Calculated properties

Task: estimate the r²SCAN+U result for BaMnO4Rb in Pnma, #62.
Answer: C11 97.8 GPa, C12 35.9 GPa, C13 34.4 GPa, C22 90.7 GPa, C23 33.4 GPa and C33 91.6 GPa

Q: What does r²SCAN with HSE06 band edges give for F on O's site in CaBi6V4O20 in P-1 (site 2i at 0.25 0.19 0.76)?
A: The full width at half maximum of the emission band at room temperature for hole capture at charge 0 is 0.73 eV.